- NaBiS2 in R-3m, (11-20) surface, 8.0 Å film: PBE+D3(BJ) (remark: doubtful: it includes the strain energy of another functional's geometry) γ_surf 0.62 J m⁻²
- Mo2N3 in P-3m1, (0001) surface: r2SCAN+rVV10 γ_surf 1.52 J m⁻²
- cubic H2 Sr1 in Fm-3m, (1 1 0) slab: DFT-r2SCAN γ_surf 0.48 J m⁻²
- cubic Be1 Co1 Fe1 Si1 in F-43m, (1 1 0) slab, d_slab = 3.8 Å: DFT (LDA) (remark: doubtful: it includes the strain energy of another functional's geometry) γ_surf 3.16 J m⁻²
- orthorhombic Au1 Sc2 in Pnma, (2 0 1) slab: DFT (LDA) γ_surf 1.60 J m⁻²
- C49 HfSi2, (0 0 1) slab, d_slab = 9.1 Å: WC (remark: doubtful: it includes the strain energy of another functional's geometry) γ_surf 1.70 J m⁻²
- hexagonal Mo1 N2 Ti1 in P63/mmc, (20-23) slab: DFT-r2SCAN γ_surf 1.27 J m⁻²
- tetragonal Cu2 Hf1 Si2 in I4/mmm, (1 1 2) slab: DFT-r2SCAN γ_surf 1.28 J m⁻²
- A15 Mo3Ge in Pm-3n, (3 1 0) slab: DFT-r2SCAN γ_surf 2.69 J m⁻²
- orthorhombic S1 Se1 Sn1 in Imma, (1 1 0) slab, d_slab = 8.0 Å: DFT (LDA) (remark: doubtful: it includes the strain energy of another functional's geometry) γ_surf 0.43 J m⁻²
- rhombohedral Cd5 H6 O8 in R-3m, (10-11) slab: r2SCAN+rVV10 γ_surf 0.83 J m⁻²
- LiMgPtSn in F-43m, (331) surface: DFT-r2SCAN γ_surf 0.95 J m⁻²